Calculations on BaCaRhGa intermetallic (space group #160) with r2SCAN+rVV10 yield a hyperbolic window width of 0.00 eV and an avg. Im ε_inter for λ from 800 to 2500 nm of 34. Calculations on Sc3RhIr2Sn3 intermetallic (space group #189) with r²SCAN yield an unscreened Drude plasma energy of 3.56 eV, a minimum unscreened ħω_p over polarizations of 2.87 eV, a lowest plasmon frequency of 1.32 eV, an optical transparency window width ΔE above the plasmon of 0.00 eV, a solar absorptance of an opaque sample of 51 % and a light transmittance τ_v of a 10 nm layer of 22 %. With r²SCAN, we obtain for Mo substituting for Rh in La2IrRhP2O2 (space group P-4m2) (1 in 4) a length of lattice vector a of 4.037 angstrom, a lattice parameter c of 8.603 angstrom, an average of the 4 shortest interatomic distances from the doping site of 2.340 angstrom and a change in cell volume per atom of 0.703 %. With r2SCAN+rVV10 and r2SCAN, we obtain for Ba(PF6)2 (space group #115) a ν of the strongest IR band of 802 1/cm, an IR intensity of the most intense mode of 2109 km/mol, a total IR intensity of 4280 km/mol and a highest polar LO phonon frequency of 952 1/cm. Calculations on CrNi2Pt8 (space group C2/m) with r²SCAN yield a maximum ρλ over the transport axes of 13.5 ×10⁻¹⁶ Ω m² and a degree of transport spin polarisation of -30 %. Calculations on Sr6MgAg5 intermetallic (space group #71) with r²SCAN yield a spectral position of the reflectivity minimum of 600 nm and a reflectivity at the dip wavelength of 38 %. With r2SCAN with HSE06 band edges, we obtain for substitutional Co on the Zn site (Co(Zn)) in ZnSeO3 (space group #62) (in the growth regime where the defect forms most readily) a defect formation energy at the valence band maximum (q = +3) of -0.47 eV, a defect formation energy at the valence band maximum (q = 0) of 0.46 eV and a defect formation energy at the valence band maximum (q = -1) of 4.26 eV. With r2SCAN+rVV10, we obtain for Rb3Bi3NpS8 (space group R-3m) a hole effective mass in the ab plane of 1.2 m0 and a c-axis hole effective mass of 7.9 m0. Calculations on ScPd3Si2 (space group C2/m) with r²SCAN yield a nearest-neighbour Pd–Si distance of 2.33 angstrom, a nearest-neighbour Sc–Pd distance of 2.89 angstrom and a nearest-neighbour Sc–Si distance of 2.94 angstrom. With r²SCAN, we obtain for LiV3O6(TeO3)2 (space group P-1) an effective hole mass m_h parallel to [101] of 1.0 m0, an effective hole mass 25° away from the [1−1−1] direction of 4.7 m0 and an effective hole mass at 13 degrees from the direction perpendicular to the a–c plane of 7.0 m0. With an estimate of Ce³⁺'s light (r2SCAN+U ΔSCF and a learned potential's force constants, scaled to measurement), we obtain for BaMg2Si2O7 (space group #63) an estimated photon energy of 5d → 4f emission from trivalent cerium of 3.96 eV. Calculations on Ru2AlSi (ruthenium aluminum silicide) (space group #123) with GGA-PBEsol yield a V/N of 12.7 Å^3/atom. With r²SCAN, we obtain for Sc3CoAl3Si2 (space group P-62m) an imaginary part of the interband dielectric function at 0.5 eV of 9.4, an imaginary part of the interband dielectric function at 0.75 eV of 8.0, an imaginary part of the interband dielectric function at 1 eV of 21, an imaginary part of the interband dielectric function at 1.25 eV of 23, an imaginary part of the interband dielectric function at 1.5 eV of 24 and an imaginary part of the interband dielectric function at 2 eV of 23. Calculations on La2FeB10 (lanthanum iron boride) (space group #55) with r²SCAN yield a G of 160 GPa, a Young modulus of 371 GPa, a Poisson's ratio of 0.16, a density of 5.37 g/cm^3, a bulk modulus of 183 GPa and a universal elastic anisotropy index of 0.21. With r²SCAN, we obtain for SrNi2Ge (strontium nickel germanide) (space group #194) a degree of current spin polarization (negative when minority-spin dominated) of 0.00 %, a lowest plasma frequency ω_p along any direction of 1.55 eV, a plasma frequency maximized over polarization directions of 6.33 eV, a ρ_0λ of 11.2 10⁻¹⁶ Ω m², a ρλ along the best axis of 7.8 10⁻¹⁶ Ω m² and a resistivity times electron mean free path along the axis where the product is largest of 98.2 10⁻¹⁶ Ω m². With r²SCAN, we obtain for Rh2NbIn intermetallic (space group #139) an abs. cross section per particle volume (small sphere in water, 400–700 nm) of 8.2 μm²/μm³ and an abs. cross section per particle volume (small sphere in water, 700–1350 nm) of 4.0 μm²/μm³. Calculations on the AlAsP (68.75% P)/InAlP (18.75% In) heterojunction, pseudomorphic on In0.1875Al0.8125P(001) with HSE06+SOC yield a CBM of In0.1875Al0.8125P relative to AlAs0.3125P0.6875 of 0.070 eV, a VBM of AlAs0.3125P0.6875 relative to In0.1875Al0.8125P of 0.096 eV, a calculated band gap E_g of AlAs0.3125P0.6875 of 2.070 eV and a calculated band gap E_g of In0.1875Al0.8125P of 2.236 eV. Calculations on Li2MoO3 (lithium molybdenum oxide) (space group #12) with HSE yield a calculated band gap of 1.50 eV. With r²SCAN, we obtain for Th2Ag (space group I4/mcm) an elastic tensor component C11 of 110 GPa, an elastic tensor component C12 of 61.6 GPa, an elastic tensor component C13 of 56.9 GPa, an elastic tensor component C33 of 101 GPa, an elastic tensor component C44 of 30.6 GPa and an elastic tensor component C66 of 18.7 GPa. Calculations on a C9H6CoN6O2(40-1) slab (space group #12) (N (out of C2H4N) termination above 3 N (out of C2N3), 2 C (out of C2N3), H2N, N, 2 O, C, C2H4 (out of C2H4N) and 2 C) with r2SCAN+rVV10 yield a surface formation energy of 0.30 J m-2. With r2SCAN+SOC, we obtain for electrons as charge carriers in Lu2Hf2O7 (lutetium hafnium oxide) (space group #12) a Seebeck coefficient (1e+18 cm⁻³ doping, 300 K) of -396 μV K⁻¹, a Seebeck coefficient (1e+19 cm⁻³ doping, 300 K) of -206 μV K⁻¹ and a Seebeck coefficient (1e+20 cm⁻³ doping, 300 K) of -64 μV K⁻¹. With r²SCAN, we obtain for La4Cu3Al intermetallic (space group #25) a plasma energy of 2.09 eV, an RMS Fermi velocity of 2.19 ×10⁵ m/s, a figure of merit ρ_0λ of 30.0 ×10⁻¹⁶ Ω m², a minimum unscreened plasma frequency of 1.05 eV, a maximum plasma energy ħω_p of 2.81 eV and a ρλ product along the best axis of 18.7 ×10⁻¹⁶ Ω m². With r²SCAN, we obtain for Ti5Au intermetallic (space group #65) a plasma energy of 2.49 eV, an RMS Fermi velocity of 2.66 ×10⁵ m/s, a figure of merit ρ_0λ of 22.8 ×10⁻¹⁶ Ω m², a minimum unscreened plasma frequency of 2.03 eV, a maximum plasma energy ħω_p of 2.81 eV and a ρλ product along the best axis of 19.2 ×10⁻¹⁶ Ω m². With r2SCAN+rVV10, we obtain for Sr5Bi3O (strontium bismuth oxide) (space group #140) a density of 6.03 g/cm^3.